Simulation summary

1. LaRu₂SiAs (I4mm, #107), under biaxial strain of +0.5% in the (001) plane: r2SCAN meta-GGA lattice constant a 4.243 Å, lattice constant c 10.16 Å, density 8.063 g/cm³, mean distance to the nearest neighbour 2.571 Å, shortest distance from Si to its first shell of neighbours 2.374 Å, longest distance from Si to its first shell of neighbours 2.374 Å
2. HfTiGe₂O₈ (I-4, #82), under biaxial strain of +1.6% in the (001) plane: r2SCAN meta-GGA lattice constant a 4.855 Å, lattice constant c 10.24 Å, density 6.877 g/cm³, mean distance to the nearest neighbour 1.839 Å, shortest distance from Hf to its first shell of neighbours 2.116 Å, longest distance from Hf to its first shell of neighbours 2.242 Å